DFT results

## Cu2InAlSe2S2 in P1
r2SCAN meta-GGA results
magnetic moment per formula unit: 0.00 μB